Calculated properties

## BaPd(SO4)2 [C2/m], holes
HSE06 with spin–orbit coupling results
remark: The holes are so heavy that they may hop rather than move in bands, which the calculation assumes
highest power factor over relaxation time (300 K): 12 ×10¹⁰ W/(m K² s)
highest power factor over relaxation time (600 K): 13 ×10¹⁰ W/(m K² s)
highest power factor over relaxation time (900 K): 13 ×10¹⁰ W/(m K² s)

## CsTaB$_2$O$_6$ [Pmn2$_1$, no. 31], holes
r2SCAN with spin–orbit coupling results
highest power factor over relaxation time (300 K): 25 ×10¹⁰ W/(m K² s)
highest power factor over relaxation time (600 K): 43 ×10¹⁰ W/(m K² s)
highest power factor over relaxation time (900 K): 51 ×10¹⁰ W/(m K² s)